We ran r2SCAN+rVV10 on monoclinic YbKGeSe₄ in P2₁ and found that its mean Bader charge on potassium atoms is 0.84 e, its mean Bader charge on ytterbium atoms is 1.78 e, its mean Bader charge on germanium atoms is 1.01 e and its mean Bader charge on selenium atoms is -0.90 e. We ran r2SCAN on tetragonal yttrium zirconium indium oxide (Y₂ZrInO) in P4/mmm and found that its mean Bader charge on yttrium atoms is 1.36 e, its mean Bader charge on zirconium atoms is 0.72 e, its mean Bader charge on indium atoms is -1.85 e and its mean Bader charge on oxygen atoms is -1.58 e. When monoclinic intermetallic PtAgAu₂ in Cm is calculated with r2SCAN, the mean Bader charge on platinum atoms is -0.18 e, the mean Bader charge on silver atoms is 0.29 e and the mean Bader charge on gold atoms is -0.05 e. When RuPt7 in Fm-3m is calculated with r2SCAN, the mean Bader charge on ruthenium atoms is 0.55 e and the mean Bader charge on platinum atoms is -0.08 e. We ran r2SCAN+rVV10 on monoclinic barium scandium arsenide (Ba₃ScAs₃) in P2₁/c and found that its mean Bader charge on barium atoms is 1.32 e, its mean Bader charge on scandium atoms is 1.58 e and its mean Bader charge on arsenic atoms is -1.85 e. When tetragonal Ca₅Ge₃F in I4/mcm is calculated with r2SCAN, the mean Bader charge on calcium atoms is 1.37 e, the mean Bader charge on germanium atoms is -1.99 e and the mean Bader charge on fluorine atoms is -0.91 e. We ran r2SCAN on monoclinic lithium cerium plutonium sulfide (Li₃Ce₂PuS₆) in C2/m and found that its mean Bader charge on lithium atoms is 0.91 e, its mean Bader charge on cerium atoms is 1.86 e, its mean Bader charge on plutonium atoms is 1.81 e and its mean Bader charge on sulfur atoms is -1.38 e. When hexagonal intermetallic CoSn in P6₃/mmc is calculated with r2SCAN, the mean Bader charge on cobalt atoms is -0.31 e and the mean Bader charge on tin atoms is 0.31 e. When tetragonal strontium ruthenium copper nitride (Sr₂RuCuN) in P4/mmm is calculated with r2SCAN, the mean Bader charge on strontium atoms is 1.35 e, the mean Bader charge on ruthenium atoms is -0.33 e, the mean Bader charge on copper atoms is -0.95 e and the mean Bader charge on nitrogen atoms is -1.42 e. We ran r2SCAN+U on NiCoAsO6 in P-31c and found that its mean Bader charge on nickel atoms is 1.48 e, its mean Bader charge on cobalt atoms is 1.70 e, its mean Bader charge on arsenic atoms is 2.89 e and its mean Bader charge on oxygen atoms is -1.01 e. When tetragonal intermetallic V₅Mo₂Al in I4/mmm is calculated with r2SCAN, the mean Bader charge on vanadium atoms is 0.41 e, the mean Bader charge on molybdenum atoms is -0.92 e and the mean Bader charge on aluminum atoms is -0.19 e. When Ca3Cu3Zn in Cmcm is calculated with r2SCAN, the mean Bader charge on calcium atoms is 1.29 e, the mean Bader charge on copper atoms is -1.08 e and the mean Bader charge on zinc atoms is -0.63 e. When monoclinic rubidium hafnium chloride (RbHf₂Cl₉) in P2/c is calculated with r2SCAN+rVV10, the mean Bader charge on rubidium atoms is 0.90 e, the mean Bader charge on hafnium atoms is 2.46 e and the mean Bader charge on chlorine atoms is -0.65 e. When triclinic CH₅Br₃SZn in P1 is calculated with r2SCAN+rVV10, the mean Bader charge on zinc atoms is 1.01 e, the mean Bader charge on carbon atoms is -0.16 e, the mean Bader charge on hydrogen atoms is 0.13 e, the mean Bader charge on sulfur atoms is 0.24 e and the mean Bader charge on bromine atoms is -0.58 e. When triclinic C₁₂H₁₇AlK₄O₁₈ in P1̄ is calculated with r2SCAN+rVV10, the mean Bader charge on potassium atoms is 0.89 e, the mean Bader charge on aluminum atoms is 2.59 e, the mean Bader charge on hydrogen atoms is 0.35 e, the mean Bader charge on carbon atoms is 0.94 e and the mean Bader charge on oxygen atoms is -1.30 e. We ran r2SCAN+rVV10 on orthorhombic ordered CsNa₀.₅Li₀.₅Se in Ibam and found that its mean Bader charge on cesium atoms is 0.73 e, its mean Bader charge on sodium atoms is 0.82 e, its mean Bader charge on lithium atoms is 0.88 e and its mean Bader charge on selenium atoms is -1.58 e.